At the GW (G0W0@PBE) level, antifluorite Li2Se (Fm-3m) (+1.6% uniaxial strain along [001]) shows a calculated band gap of 4.36 eV.